Computed values

| formula | space group | system | method | result |
|---|---|---|---|---|
| V2CuTe4 | Pm | - | DFT-r2SCAN | width of the photon-energy range with indefinite permittivity 0.00 eV; C* (CIE L*C*h) 4; CIE L* 66; redness (a*) 3; b* -2; smallest eigenvalue of the plasma frequency tensor 1.81 eV |
| Pt2Ni4Ge | P1 | - | DFT-r2SCAN | Ni 3d partial density of states at the Fermi level per eV per Ni atom 1.17; Pt 5d partial density of states at the Fermi level per eV per Pt atom 0.60; Ge 4s partial density of states at the Fermi level per eV per Ge atom 0.092; Ge 4p partial density of states at the Fermi level per eV per Ge atom 0.24 |
| Sn6Sb2AsTe3 | C2/m | - | r²SCAN+rVV10 | elastic stiffness constant C11 84.7 GPa; elastic stiffness constant C12 37.4 GPa; elastic stiffness constant C13 45.1 GPa; elastic stiffness constant C22 78.8 GPa; elastic stiffness constant C23 45.2 GPa; elastic stiffness constant C33 75.3 GPa |
| K3CaP2O8 | C2/m | - | DFT-r2SCAN | mean Bader atomic volume of potassium 18.8 Å³; mean Bader atomic volume of calcium 11.5 Å³; mean Bader atomic volume of phosphorus 2.8 Å³; mean Bader atomic volume of oxygen 16.7 Å³ |
| Fe3Co7 | C2/m | - | DFT-r2SCAN | shear elastic modulus 110 GPa; modulus of elasticity in tension 280 GPa |
| silver orthovanadate (Ag3VO4) | Pmn2_1 | - | DFT-r2SCAN | E_f -1.2 eV/atom |
| niobium(V) oxide (Nb2O5) | P2_1/m | n-type conduction | r²SCAN+SOC | thermoelectric power (TEP) at 300 K with doping of 1e+18 per cubic centimetre -614 μV K⁻¹; thermoelectric power (TEP) at 300 K with doping of 1e+19 per cubic centimetre -416 μV K⁻¹; thermoelectric power (TEP) at 300 K with doping of 1e+20 per cubic centimetre -224 μV K⁻¹; thermoelectric power (TEP) at 300 K with doping of 1e+21 per cubic centimetre -64 μV K⁻¹ |
| strontium azide (Sr(N3)2) | Fddd | - | r²SCAN shifted to the HSE06 gap | photon energy hν at the 1 per micron onset of direct absorption 5.34 eV; theoretical E_onset − E_g 0.38 eV; photon energy hν at the 10 per micron onset of direct absorption 5.52 eV; optical absorption coefficient for vertical transitions at a wavelength of 589 nm 0.00 per μm; limiting efficiency of a 0.5-micrometre-thick solar cell based on the direct absorption spectrum 0.0 % |
| AgLiZr4 | P4/mmm | - | PET-OMat-S (machine-learned potential) | highest Γ-point phonon frequency of the simulation cell 367.9 cm-1 |
| KSbP2S6 | P21 | - | r²SCAN+rVV10 | bulk modulus 19 GPa |
| YGe2 | Cmcm | - | DFT-r2SCAN | E_f -0.7 eV/atom |
| Cu3Au-type SnNi3 | - | +3% biaxial strain in the (001) plane | vdW-DF-cx | DOS within ~0.2 eV of E_F 0.658 states/eV per atom; average Fermi velocity 1.605 10⁵ m/s; elastic strain energy 15.45 meV per atom; ⟨σ_∥⟩ (tension positive) 6.299 GPa |